Calculated properties

Task: estimate the GFN1-xTB (tight binding) result for SnSi4Ge5 in Imm2.
Answer: volume of the unit cell 478.1 Å³ and number of formula units Z 2

Q: What does r2SCAN give for Rh8Ni in I4/mmm?
A: The volume of the unit cell (18 atoms) is 241.6 Å³.